Calculations on CaBiO2Br (C2/m) with GGA-PBEsol yield a volume of the conventional unit cell of 374.8 Å³, a number of formula units Z of 4 and a volume per atom of 18.74 Å³.

Calculations on BiSbSeTe2 (C2/m) with PBE+D3 yield a volume of the conventional unit cell of 652.9 Å³ and a number of formula units Z of 4.

With SevenNet-l3i5+D3(BJ) (machine-learned potential), we obtain for PbTa2O6 (P4/mmm) a volume of the conventional unit cell of 126.5 Å³, a number of formula units Z of 1 and a volume per atom of 14.06 Å³.

Calculations on Ge3Sn5 (Fmm2) with GFN1-xTB (tight binding) yield a volume of the conventional unit cell of 945.2 Å³, a number of formula units Z of 4 and a volume per atom of 29.54 Å³.

With rev-vdW-DF2, we obtain for WO2 (Fm-3m) a volume of the conventional unit cell of 118.1 Å³ and a number of atoms in the cell of 12.

With HISS, we obtain for NiTeSe (P3m1) a volume of the conventional unit cell of 61.47 Å³, a number of formula units Z of 1 and a volume per atom of 20.49 Å³.

Calculations on CsNaZrF6 (Cmc21) with r²SCAN yield a volume of the conventional unit cell of 685.8 Å³ and a number of formula units Z of 4.

Calculations on double perovskite Sr2AlNbO6 with HSE yield a volume of the conventional unit cell (Z = 4) of 469.2 Å³.

With r²SCAN, we obtain for orthorhombic CaHfO3 (Pnma) a volume of the conventional unit cell of 253.8 Å³ and a number of atoms in the cell of 20.

With HSE06+D3, we obtain for N2H8ThW6S20Br14 (P-1) a volume of the conventional unit cell of 1127 Å³ and a number of formula units Z of 1.

Calculations on CsYIn2Br6 (R3) with HSE yield a volume of the conventional unit cell (hexagonal axes, 30 atoms) of 1280 Å³.

With MACE-MPA-0 (machine-learned potential), we obtain for Ag2S (Cmcm) (remark: doubtful: it relaxed to a cell whose proportions differ from the given one's by over 8%) a volume of the conventional unit cell of 276.3 Å³ and a number of atoms in the cell of 12.

Calculations on monoclinic GaAlO3 (C2/m) with r²SCAN yield a volume of the conventional unit cell of 196.8 Å³ and a number of formula units Z of 4.

Calculations on K2MnBH6 (P-3m1) with r²SCAN yield a volume of the conventional unit cell (Z = 1) of 107.7 Å³.

With r²SCAN, we obtain for BaCa5As6 (Amm2) a volume of the conventional unit cell (Z = 2) of 675.9 Å³.

Calculations on CaLaInSn (F-43m) with r²SCAN yield a volume of the conventional unit cell of 476.3 Å³ and a number of formula units Z of 4.

Calculations on In2GeTe4 (R-3m) with r2SCAN+rVV10 yield a volume of the conventional unit cell (hexagonal axes, 21 atoms) of 631.9 Å³.

With GGA-PBEsol, we obtain for Nb5Zn (P-62m) a volume of the conventional unit cell of 103.8 Å³ and a number of atoms in the cell of 6.

With r2SCAN-L, we obtain for InBi (F-43m) a volume of the conventional unit cell of 313.8 Å³ and a number of atoms in the cell of 8.

Calculations on SrGaP2O8 (C2/m) with GGA-PBEsol yield a volume of the conventional unit cell (24 atoms) of 304.2 Å³.

With optB88-vdW, we obtain for tetragonal MoSi2 a volume of the conventional unit cell of 82.56 Å³, a number of atoms in the cell of 6 and a volume per atom of 13.76 Å³.

Calculations on Ce4AsS3 (I4/mmm) with r2SCAN+rVV10 yield a volume of the conventional unit cell (16 atoms) of 401.9 Å³.

Calculations on HfSSe (P3m1) with r2SCAN+rVV10 yield a volume of the conventional unit cell (Z = 1) of 71.15 Å³ and a volume per atom of 23.72 Å³.

With MACE-MPA-0 (machine-learned potential), we obtain for Sc3CoAg2 (P4/mmm) a volume of the conventional unit cell of 111.2 Å³, a number of atoms in the cell of 6 and a volume per atom of 18.53 Å³.